Simulation summary

Within r2SCAN meta-GGA, FeSbS4 [P-6m2, No. 187] (remark: another spin order may be lower) is found to have a total spin moment of 2.29 μB per formula unit. LiFeVO4 [Cmcm, No. 63] was studied in r2SCAN meta-GGA, where its magnetic moment per formula unit equals 0.00 μB.